First-principles data

Calculations on Zr2TaRu5B2 [P4/mbm] with DFT-r2SCAN yield an electronic density of states at the Fermi level N(EF) of 0.26 per eV per atom.
With DFT-r2SCAN, we obtain for Sr2ZnIn4Ga3 [P-4m2] an electronic density of states at the Fermi level N(EF) of 0.26 per eV per atom.
With DFT-r2SCAN, we obtain for SrAg5 [P6/mmm] an electronic density of states at the Fermi level N(EF) of 0.38 per eV per atom.
With DFT-r2SCAN, we obtain for RhPdBi [P4/nmm] an electronic density of states at the Fermi level N(EF) of 0.27 per eV per atom.
With DFT-r2SCAN, we obtain for Sr3Ag2In4 [C2/m] an electronic density of states at the Fermi level N(EF) of 0.45 per eV per atom.
With DFT-r2SCAN, we obtain for Y2Rh5SnSi2 [P4/mbm] an electronic density of states at the Fermi level N(EF) of 0.44 per eV per atom.
Calculations on Sc3PtAu2In3 [P-62m] with DFT-r2SCAN yield an electronic density of states at the Fermi level N(EF) of 0.39 per eV per atom.
With DFT-r2SCAN, we obtain for La2YMg2 [Cmmm] an electronic density of states at the Fermi level N(EF) of 0.84 per eV per atom.